Simulation summary

With r²SCAN, we obtain for BeCdSe2 (space group Cm) a unit cell volume of 357.0 Å³, a number of formula units Z of 4 and a volume per atom of 22.31 Å³.
With r2SCAN+rVV10, we obtain for monoclinic CuPtTe<sub>4</sub> (space group P2/m) a volume of the unit cell (6 atoms) of 155.5 Å³.
With r²SCAN, we obtain for rhombohedral Ag<sub>4</sub>Ga<sub>3</sub> (space group R-3) a unit cell volume (hexagonal axes, 42 atoms) of 726.6 Å³ and a volume per atom of 17.30 Å³.
Calculations on tetragonal Ca<sub>2</sub>Nb<sub>5</sub>O<sub>9</sub> (space group P4/mmm) with r²SCAN yield a conventional cell volume (Z = 1) of 203.2 Å³ and a volume per atom of 12.70 Å³.
Calculations on tetragonal TlAu<sub>2</sub>GaS<sub>4</sub> (space group I-4) with HSE06+D3 yield a unit cell volume of 356.3 Å³, a number of atoms in the cell of 16 and a volume per atom of 22.27 Å³.
Calculations on rhombohedral NaSmS<sub>2</sub> (space group R-3m) with LDA yield a conventional cell volume (hexagonal axes) of 264.5 Å³, a number of atoms in the cell of 12 and a volume per atom of 22.04 Å³.
Calculations on cubic VAu<sub>3</sub> (space group Pm-3m) with TPSS yield a cell volume (Z = 1) of 68.18 Å³.
Calculations on orthorhombic HoPtAl<sub>2</sub> (space group Cmcm) with r²SCAN yield a unit cell volume of 299.4 Å³, a number of atoms in the cell of 16 and a volume per atom of 18.71 Å³.
Calculations on orthorhombic MnFePtNi (space group Pmmm) with PET-OMat-S (machine-learned potential) yield a unit cell volume of 47.66 Å³, a number of atoms in the cell of 4 and a volume per atom of 11.92 Å³.
With r2SCANh, we obtain for BaCd(O2)2 (space group I41/a) a cell volume of 394.1 Å³ and a number of atoms in the cell of 24.
Calculations on tetragonal Ti<sub>2</sub>Ir<sub>2</sub>In (space group P4/mbm) with GGA-PBEsol yield a conventional cell volume (10 atoms) of 162.0 Å³ and a volume per atom of 16.20 Å³.
Calculations on BaSr3Mg2S4Br4 (space group Amm2) with PET-MAD-S 1.6 (machine-learned potential) yield a volume of the conventional unit cell (28 atoms) of 773.3 Å³ and a volume per atom of 27.62 Å³.
Calculations on orthorhombic Pd<sub>3</sub>As<sub>2</sub> (space group Ibam) with r²SCAN yield a conventional cell volume of 334.0 Å³ and a number of atoms in the cell of 20.
With LDA, we obtain for cubic AlN (space group F-43m) a unit cell volume (8 atoms) of 82.22 Å³.
Calculations on hexagonal Co<sub>2</sub>GaAs (space group P-6m2) with r²SCAN yield a volume of the unit cell (Z = 1) of 53.76 Å³.
With r²SCAN, we obtain for tetragonal CaPtNiSi<sub>2</sub> (space group I-4m2) a unit cell volume (10 atoms) of 163.0 Å³.
Calculations on orthorhombic NaLi<sub>5</sub>Ba<sub>3</sub>Fe<sub>3</sub>Al<sub>3</sub>As<sub>8</sub>P (space group Pmmn) with r²SCAN yield a unit cell volume of 995.5 Å³, a number of formula units Z of 2 and a volume per atom of 20.74 Å³.
Calculations on orthorhombic Mg<sub>2</sub>CuPt<sub>3</sub>Zn<sub>6</sub> (space group Imm2) with r2SCAN+SOC yield a volume of the unit cell of 378.0 Å³ and a number of formula units Z of 2.
Calculations on Rb2Cr2O7 (space group C2/c) with r2SCAN+rVV10 yield a unit cell volume (Z = 4) of 746.7 Å³ and a volume per atom of 16.97 Å³.
With LDA, we obtain for cubic SiSe<sub>2</sub> (space group Pa-3) a unit-cell volume (Z = 4) of 225.3 Å³ and a volume per atom of 18.78 Å³.
With MACE-MPA-0 (machine-learned potential), we obtain for TiMn2Al (space group P4/mmm) a unit-cell volume of 52.69 Å³, a number of atoms in the cell of 4 and a volume per atom of 13.17 Å³.
Calculations on Mg4Rh2In3 (space group C2/m) with r²SCAN yield a volume of the unit cell of 352.8 Å³ and a number of formula units Z of 2.
Calculations on orthorhombic Hg<sub>2</sub>GeTe<sub>3</sub> (space group Cmc2<sub>1</sub>) with vdW-DF-cx yield a volume of the unit cell of 758.2 Å³ and a number of atoms in the cell of 24.
With GGA-PBEsol, we obtain for orthorhombic YAl<sub>2</sub>GaN<sub>4</sub> (space group Pmm2) a volume of the unit cell of 98.20 Å³ and a number of atoms in the cell of 8.